DFT results

We ran r2SCAN, harmonic on Ag₅B₂Ti₂ [P3̄m1] (element: Ag) and found that its ω_upper/ω_lower of the lowest phonon gap (r2SCAN, 1 if none) is 1.61, its r2SCAN ZPE is 49.9 meV per atom, its entropy of lattice vibrations at 298 K at the r2SCAN level is 278.1 J/(mol K), its silver phonon band centre ω_av (r2SCAN) is 99 1/cm, its r²SCAN average force constant of silver is 68 N/m and its r2SCAN rms vibrational amplitude of Ag per Cartesian direction at 0 K is 0.0422 Å.

We ran r²SCAN on Ni₇Pt [Fm3̄m] and found that its energy above the ground-state hull is 10 meV per atom, its crystal binding energy relative to isolated atoms is 4.82 eV atom⁻¹, its DOS at E_F is 1.11 per eV per atom, its γ_bare is 20.88 mJ/(mol K²), its ρ_calc is 11.15 g cm⁻³ and its E_form (SOC) is -0.035 eV atom⁻¹.

When Al₃Cu₂FeTi₃ [P6̄2m] is calculated with r²SCAN, the energy above the ground-state hull is 104 meV per atom, the crystal binding energy relative to isolated atoms is 4.43 eV atom⁻¹, the DOS at E_F is 0.53 per eV per atom, the γ_bare is 11.34 mJ/(mol K²) and the ρ_calc is 5.22 g cm⁻³.

When Cu₂LaMg [P6₃/mmc] is calculated with PET-OMAD-S (machine-learned potential), the minimum optical phonon frequency ω_min at the Γ point (imaginary modes negative) is 56.55 1/cm, the direction-averaged CLTE at room temperature is 18.64 10⁻⁶/K, the heat-capacity-weighted average of the mode Grüneisen parameters at room temperature is 1.775, the isobaric heat capacity at room temperature is 99.16 J/(mol K) and the absolute entropy at 298.15 K is 163.40 J/(mol K).

We ran r²SCAN on CaEuCu2As2 [P-3m1] and found that its energy above the ground-state hull is 2 meV per atom, its crystal binding energy relative to isolated atoms is 3.93 eV atom⁻¹, its DOS at E_F is 0.17 per eV per atom, its γ_bare is 2.46 mJ/(mol K²) and its ρ_calc is 6.35 g cm⁻³.

When AgCr₄Cu₃O₁₂ [Im3̄] is calculated with r2SCAN+U, the energy above the ground-state hull is 82 meV per atom, the DOS at E_F is 0.35 per eV per atom, the γ_bare is 16.4 mJ/(mol K²) and the ρ_calc is 6.13 g cm⁻³.

We ran r2SCAN+rVV10 on Sb₅Sr₈Te [I4̄] and found that its energy above the ground-state hull is 0.0 meV per atom, its crystal binding energy relative to isolated atoms is 3.66 eV atom⁻¹, its DOS at E_F is 0.53 per eV per atom, its γ_bare is 17.4 mJ/(mol K²), its ρ_calc is 4.86 g cm⁻³ and its E_form (SOC) is -1.378 eV atom⁻¹.

We ran r2SCAN+rVV10 on Na2AuSb [Cmcm] and found that its S_vib at 50 K is 34.0 J/(mol K), its S_vib at 100 K is 79.2 J/(mol K), its S_vib at 200 K is 139.6 J/(mol K), its S_vib at 298 K is 178.0 J/(mol K), its S_vib at 600 K is 246.4 J/(mol K) and its S_vib at 1000 K is 297.2 J/(mol K).

When Ga₃La₂Ni₄Zn [P4̄m2] is calculated with PBEsol+DMFT, the Sommerfeld coefficient γ is 21.34 mJ/(mol K²).

We ran r²SCAN on gamma-ZrH [P42/mmc] and found that its constant-volume heat capacity at 50 K is 8.0 J/(mol K), its constant-volume heat capacity at 100 K is 17.4 J/(mol K), its constant-volume heat capacity at 200 K is 23.0 J/(mol K), its constant-volume heat capacity at 298 K is 26.2 J/(mol K), its constant-volume heat capacity at 600 K is 37.2 J/(mol K) and its constant-volume heat capacity at 1000 K is 44.2 J/(mol K).

We ran PBEsol+DMFT on C₂MoTa [P6̄m2] and found that its Sommerfeld coefficient γ is 5.232 mJ/(mol K²).

We ran r²SCAN on As₃Ca₄La₂O₂ [I4/mmm] and found that its energy above the ground-state hull is 28 meV per atom, its crystal binding energy relative to isolated atoms is 4.91 eV atom⁻¹, its DOS at E_F is 0.29 per eV per atom, its γ_bare is 7.5 mJ/(mol K²) and its ρ_calc is 4.54 g cm⁻³.

We ran r²SCAN on FeZn₁₁Zr [C2/m] and found that its energy above the ground-state hull is 37 meV per atom, its crystal binding energy relative to isolated atoms is 2.16 eV atom⁻¹, its DOS at E_F is 0.35 per eV per atom, its γ_bare is 10.8 mJ/(mol K²) and its ρ_calc is 7.66 g cm⁻³.

When Si₀.₆₈Al₀.₁₉Zr₀.₁₃O₁.₉₀₅ glass is calculated with r2SCAN+rVV10 (remark: a learned potential made the glass; the cells have voids), the vibrational contribution to the entropy at room temperature is 1.80 k_B per atom and the zero-point energy per atom is 97.2 meV per atom.

We ran r²SCAN on AlO₆ScY₂ [P2₁/c] and found that its S_vib at 50 K is 7 J/(mol K), its S_vib at 100 K is 33 J/(mol K), its S_vib at 200 K is 104 J/(mol K), its S_vib at 298 K is 171 J/(mol K), its S_vib at 600 K is 320 J/(mol K) and its S_vib at 1000 K is 441 J/(mol K).

We ran PBEsol+DMFT on CaLa₂ORhS₅ [P1] and found that its Sommerfeld coefficient γ is 3.60 mJ/(mol K²).